Formula, Method, Result
NbP (101)/InF3 (01-12) interface, r2SCAN+rVV10, shortest interatomic distance across the interface 2.04 Å; interfacial dipole shift -1.46 eV
Ni3S2 (10-11)/FeSe2 (101) interface, r2SCAN+rVV10, shortest interatomic distance across the interface 2.24 Å; interfacial dipole shift 0.12 eV
bcc W (110)/ZnSnSb2 (110) interface, r2SCAN+rVV10, shortest interatomic distance across the interface 2.63 Å; interfacial dipole shift 0.61 eV
hexagonal La (0001)/MgAl2O4 (111) interface, r2SCAN+rVV10, shortest interatomic distance across the interface 2.35 Å